DFT-LDA run on SnZnLi2S4 in Pc, no. 7, substitutional Pb impurity at the Li site (site 1 of 2), 1 in 8 (remark: doubtful: the moment doesn't fit the electron count, so bands are partly filled on this k-mesh) finished: total magnetic moment per cell = 0.854 Bohr magnetons, maximum local spin moment = 0.131 Bohr magnetons
r2SCAN50 run on LuNa3Cl6 in R-3, no. 148, neutral Cl self-interstitial, 30-atom cell finished: total magnetic moment per cell = 1 Bohr magnetons, maximum local spin moment = 0.416 Bohr magnetons
r2SCAN meta-GGA run on sinoite (Si2N2O), substitutional Sb impurity at the O site, 25% Sb finished: total magnetic moment per cell = 1 Bohr magnetons, maximum local spin moment = 0.324 Bohr magnetons
DFT-LDA run on rock-salt PbTe in Fm-3m, Hf substituting for Pb, 1 in 16 (remark: doubtful: the moment doesn't fit the electron count, so bands are partly filled on this k-mesh) finished: total magnetic moment per cell = 0.615 Bohr magnetons, maximum local spin moment = 0.148 Bohr magnetons
HSE06 hybrid DFT run on Sr3AsClBr2 in P4/mmm, S substituting for Br, 1 in 8 (remark: doubtful) finished: total magnetic moment per cell = 0.250 Bohr magnetons, maximum local spin moment = 0.025 Bohr magnetons
TM run on PbMgF6 in R-3, no. 148, substitutional In impurity at the Pb site, 1 in 4 finished: total magnetic moment per cell = 0.999 Bohr magnetons, maximum local spin moment = 0.124 Bohr magnetons
LAK run on GaCo2AgF8 in Cmmm, no. 65, neutral interstitial H atom, 24-atom cell (remark: not the ground state) finished: total magnetic moment per cell = 11.07 Bohr magnetons, maximum local spin moment = 2.601 Bohr magnetons
HISS run on Cu3Au-type Pt3Cr, substitutional Zr impurity at the Pt site, 1 in 24 (remark: doubtful) finished: total magnetic moment per cell = 32.03 Bohr magnetons
DFT (PBEsol) run on clinopyroxene MgGeO3 in C2/c, Mo substituting for Ge, 1 in 8 finished: total magnetic moment per cell = 1.926 Bohr magnetons
r2SCAN meta-GGA run on InBiO3 in R3c, no. 161, substitutional Ti impurity at the Bi site, 1 in 8 finished: total magnetic moment per cell = 1 Bohr magnetons, maximum local spin moment = 0.758 Bohr magnetons
vdW-DF run on GaV3O8 in Cm, no. 8, substitutional Ti impurity at the vanadium site (site 1 of 3), 16.7% Ti finished: total magnetic moment per cell = 3 Bohr magnetons, maximum local spin moment = 0.914 Bohr magnetons
r2SCAN meta-GGA run on WMnCa2N4 in Pmn2_1, no. 31, neutral N vacancy (site 2 of 3), 32-atom cell finished: total magnetic moment per cell = 1 Bohr magnetons, maximum local spin moment = 4.000 Bohr magnetons